Compound; Symmetry; System; Functional; Remark; Surface formation energy [J/m²]
delafossite silver indium oxide; #166; (01-12) surface plane; r²SCAN+rVV10; -; 0.96
ordered GaP0.5As0.25Sb0.25; #160; (11-20) surface plane, t_film = 10.2 Å; r²SCAN; -; 0.63
BaIr2Si2; I4/mmm; (001) surface, another cut; r²SCAN; -; 1.02
BaAgSb; P63/mmc; (10-12) surface; r²SCAN; -; 0.61
intermetallic BaHg; #221; (110) surface plane, t_film = 11.6 Å; GGA-PBEsol; -; 0.49
LaSO; #64; (110) surface plane, t_film = 13.4 Å; SevenNet-0 (machine-learned potential); -; 0.72
ordered Sn0.5Si0.5O2; #113; (100) surface plane, t_film = 6.7 Å; PET-OMAD-S (machine-learned potential); -; 1.07
zinc blende beryllium sulfide; -; (110) surface plane; r²SCAN+rVV10; -; 0.87
intermetallic Au2InGa2Sn; #160; (01-12) surface plane; r²SCAN+rVV10; -; 0.75
dimolybdenum nitride; #166; (10-11) surface plane, t_film = 12.3 Å; MACE-MPA-0 (machine-learned potential); -; 1.72
intermetallic PtAu; #123; (101) surface plane, t_film = 3.7 Å; GGA-PBE; -; 1.58
intermetallic CuGaAl; #166; (0001) surface plane; r²SCAN; -; 0.99
intermetallic TlBi; #216; (110) surface plane, t_film = 9.7 Å; PET-OMat-S (machine-learned potential); doubtful: the cells may differ in a second way, such as a distortion that only some of them made, so their differences needn't come from the stated change; 0.17
wurtzite zinc sulfide; #186; (10-10) surface plane, t_film = 16.2 Å; revPBE+D3; -; 0.77
hexagonal Na3Bi; P63/mmc; (0001) surface, 19.2 Å film; r²SCAN; -; 0.28
BiCuTe2 (bismuth copper telluride); #156; (11-20) surface plane; r²SCAN+rVV10; -; 0.44